DFT results

crystal & space group & functional & result \\
\hline
YInW2N6 & Pbca & r2SCAN meta-GGA & conventional cell volume (80 atoms) 1152 Å³; volume per atom 14.40 Å³ \\
triclinic Ag2HgSnTeSe3 & P1, triclinic & HSE06+D3 & conventional cell volume 225.0 Å³; number of formula units Z 1; volume per atom 28.12 Å³ \\
rhombohedral RuCo2PtSi4 & R-3m, rhombohedral & DFT (PBE) & conventional cell volume (hexagonal axes) 300.9 Å³; number of formula units Z 3 \\
orthorhombic ZrNbCrN3 & Imm2, orthorhombic & DFT (PBEsol) & conventional cell volume (Z = 2) 124.1 Å³ \\
Rb6I3Cl & R-3c & r2SCAN+rVV10 & conventional cell volume (hexagonal axes) 2965 Å³; number of formula units Z 6 \\
tetragonal Ta2Co2GeSi & P-4m2, tetragonal & r2SCAN meta-GGA & conventional cell volume 89.10 Å³; number of formula units Z 1; volume per atom 14.85 Å³ \\
orthorhombic VNiSi & Imma, orthorhombic & HISS & conventional cell volume 136.0 Å³; number of atoms in the cell 12 \\
Nb6SeS3 & Amm2 & r2SCAN+D3(BJ) & conventional cell volume 355.0 Å³; number of atoms in the cell 20 \\